formula & space group & method & spin-spiral stabilization energy relative to the most stable collinear configuration [meV per magnetic atom] & turn angle per unit length of the magnetic spiral [° per nm] & angular deviation δθ from collinearity for the nearest twisted spin pair in the magnetic spiral [degrees] \\
\hline
Mn3MoO6 & R3, rhombohedral & r2SCAN+U & 0.0 & 0 & 0.00 \\